Computed values

crystal & symmetry & system & observed & functional & remark & result \\
\hline
cubic intermetallic Hf2CoNi & Fm-3m, #225 & - & - & r2SCAN & - & absorption cross section per unit volume of a small sphere in water from 400 to 700 nm 16 μm²/μm³; absorption cross section per unit volume of a small sphere in water from 700 to 1350 nm 7.2 μm²/μm³ \\
WO3 (001) (P4/nmm) deposited on BiOF (001) (P4/nmm) & - & - & - & r2SCAN+rVV10 with HSE06 band edges & - & hole barrier from WO3 into BiOF -1.46 eV; electron barrier from BiOF into WO3 -4.00 eV \\
trigonal ordered Hg0.5Cd0.5Se & P3m1, #156 & n-type carriers & - & HSE06 with spin–orbit coupling & - & 600 K Seebeck coefficient when doped to 1e+18 carriers per cubic centimeter -224 μV/K; 600 K Seebeck coefficient when doped to 1e+19 carriers per cubic centimeter -87 μV/K \\
trigonal sodium calcium gallium phosphide NaCaGa4P4 & P-3m1, #164 & spin-orbit: if heavy & - & r2SCAN & - & r2SCAN logarithmically averaged phonon energy ħω_log, with the spin-orbit coupling correction if any 19.2 meV; intrinsic London penetration depth from r²SCAN, with any correction for spin-orbit coupling 111 nm; r2SCAN superconducting coherence length in the clean limit, including any spin-orbit correction 153 nm; r2SCAN pairing gap variation over the Fermi surface, with spin-orbit correction if any 22 %; λep⟨(ħω)²⟩ in r²SCAN, including any correction for spin–orbit coupling 268 meV² \\
monoclinic barium copper fluoride BaCuF5 & C2/m, #12 & - & - & r2SCAN & - & hole eff. mass (18° from [101]) 6.0 m0; hole eff. mass (7° from [10−1]) 41 m0 \\
trigonal yttrium iridium oxide YIr2O6 & P-31m, #162 & - & - & r2SCAN & - & energy above hull (E_hull) 70 meV/atom; cohesive energy Ec 5.59 eV per atom; volumetric mass density 8.43 g/cm^3; spin-orbit-corrected formation energy per atom -1.690 eV per atom \\
hexagonal intermetallic Ba4SrAl5Sn & P-6m2, #187 & - & - & r2SCAN & - & N_5d(EF) of Ba in states/(eV·Ba atom) 0.20; N_4d(EF) of Sr in states/(eV·Sr atom) 0.16; N_3p(EF) of Al in states/(eV·Al atom) 0.22; N_5s(EF) of Sn in states/(eV·Sn atom) 0.004; N_5p(EF) of Sn in states/(eV·Sn atom) 0.30 \\
trigonal intermetallic ZnGa4Al7 & P-3m1, #164 & - & - & r2SCAN & - & electron occupation of the 3d subshell per zinc atom 9.9; occupied Zn 3d band centre relative to EF -7.95 eV; electron occupation of the 4s subshell per gallium atom 1.2; occupied Ga 4s band centre relative to EF -5.58 eV; electron occupation of the 4p subshell per gallium atom 2.0; occupied Ga 4p band centre relative to EF -4.62 eV \\
sodalite-type Sr4Al6O12S & - & - & - & r2SCAN & signs depend on the cell's orientation & Pockels coefficient r41 1.29 pm/V \\
orthorhombic intermetallic Ca4Ga3Sn & Pmm2, #25 & - & - & r2SCAN & - & (ρλ)_max (worst transport axis) 66.1 ×10⁻¹⁶ Ω m² \\
LiMnBr4 & P-1 & - & - & HSE06 & - & calculated band gap 1.50 eV \\
Cu2Zn3NiV4O16 & C2/m & - & - & r2SCAN+U & - & bulk modulus K 128 GPa \\
monoclinic KNa2TlBrCl3 & Pm, #6 & +3% biaxial strain in the (001) plane & - & HSE06+BSE & - & lowest direct exciton binding energy 0.708 eV; E_opt (first bright exciton) 3.990 eV; refractive index at 589 nm including excitonic effects 1.977 \\
orthorhombic intermetallic Y3Au4Al2 & Amm2, #38 & - & - & r2SCAN & - & EFG Vzz (Al) -0.56 ×10²¹ V/m²; EFG asymmetry (Al) 0.69; modulus of the aluminum nuclear quadrupole coupling e²Qq/h 1.99 MHz; highest NQR transition frequency for Al 0.554 MHz \\
Sr2ZnGe3 & Cm & - & - & LDA & - & mean density of states in a window of roughly ±0.2 eV centred on EF 0.210 states/eV per atom \\
LaInS3 & Pnma & electrons & - & r2SCAN with spin–orbit coupling & - & peak thermoelectric power factor per relaxation time at 300 K 7.2 ×10¹⁰ W/(m K² s); peak thermoelectric power factor per relaxation time at 600 K 17 ×10¹⁰ W/(m K² s); peak thermoelectric power factor per relaxation time at 900 K 23 ×10¹⁰ W/(m K² s) \\
orthorhombic sodium metatantalate & Pnma, #62 & - & band gap 4.1 eV (orthorhombic, direct) & HSE06 & - & calculated smallest valence-to-conduction band separation at the same k-point 4.21 eV \\
orthorhombic intermetallic Mg4RhPd2 & Cmmm, #65 & - & - & r2SCAN & - & Re(ε) at 633 nm -11; imaginary permittivity ε″ at 633 nm 13 \\
monoclinic intermetallic Y8Pd2Au & C2/m, #12 & - & - & r2SCAN & - & μ_0M_s 0.029 T; spin polarization P at the Fermi energy -3 % \\
rhombohedral ordered BaTe0.5S0.5 & R-3m, #166 & at 300 K & - & r2SCAN+rVV10 & - & lattice thermal conductivity 3.5 W/mK; lattice thermal conductivity κl in the absence of isotopic disorder 3.5 W/mK; κ_lat (grain size 100 nm) 2.5 W/mK; lattice thermal diffusivity 3.2 mm²/s; isochoric heat capacity Cv 1.08 MJ/(m³ K); heat-capacity-weighted relative anharmonic linewidth (% of phonon frequency) 1.9 \\
fluorite-type platinum dialuminide & Fm-3m, #225 & substitutional lithium impurity at the platinum site, 1 in 16 & - & LDA & doubtful: it includes the strain energy of another functional's geometry & substitution energy 3.33 eV \\
NiAs-type scandium monotelluride & - & at 300 K & - & r2SCAN+rVV10 & - & ω at 50% κph accumulation 64 cm⁻¹; ω at 90% κph accumulation 112 cm⁻¹ \\
(100) monoclinic barium iridium gallium boride Ba2Ir2Ga2B surface & C2/m, #12 & outermost layer Ga, subsurface Ir & - & r2SCAN & - & vertical relaxation of surface gallium (negative towards the centre of the slab) -0.32 Å \\
tetragonal intermetallic Nd2MnReSn2 & P-4m2, #115 & - & - & PBEsol & doubtful & magnetization M 0.70 μB/atom \\
Co2PdTa4Se12 & C2/m & - & - & r2SCAN+rVV10 & - & Bader partial charge averaged over Co sites 0.24 e; Bader partial charge averaged over Pd sites 0.11 e; Bader partial charge averaged over Ta sites 1.76 e; Bader partial charge averaged over Se sites -0.63 e \\
La2Cu2Sn3 & Cmcm & 119Sn Mössbauer spectrum & - & r2SCAN & - & average isomer shift relative to CaSnO3 or SnO2 1.85 mm/s \\
tetragonal intermetallic Y4Co3Ga16 & P4/mmm, #123 & - & - & r2SCAN & - & elastic stiffness C11 181 GPa; elastic stiffness C12 66.5 GPa; elastic stiffness C13 47.3 GPa; elastic stiffness C33 186 GPa; elastic stiffness C44 58.7 GPa; elastic stiffness C66 84.7 GPa \\
orthorhombic potassium thallium tantalum oxide K2TlTaO4 & Fmm2, #42 & - & - & r2SCAN & - & energy offset between the first and second valence bands 0.78 eV \\
MgNiPdIn & F-43m & - & - & r2SCAN & - & elastic stiffness C11 137 GPa; elastic stiffness C12 114 GPa; elastic stiffness C44 72.8 GPa \\
Fm-3m LaS(100) on Pnma Ru2Si(001) & - & - & - & r2SCAN+rVV10 & - & work of separation W_sep 2.44 J/m²; d_min (film–substrate) 2.41 Å; ΔΦ (LaS relative to Ru2Si) -2.62 eV \\
trigonal calcium platinum oxide CaPt2O6 & P-31m, #162 & - & - & r2SCAN & - & EFG Vzz (Ca) -0.95 ×10²¹ V/m²; EFG asymmetry (Ca) 0.00; modulus of the calcium nuclear quadrupole coupling e²Qq/h 0.939 MHz; highest NQR transition frequency for Ca 0.201 MHz; EFG Vzz (O) -10.0 ×10²¹ V/m²; EFG asymmetry (O) 0.67 \\
ScHfFeIr & F-43m & - & - & r2SCAN & - & absorptive part of the interband relative permittivity at 3 eV 17; absorptive part of the interband relative permittivity at 5 eV 11 \\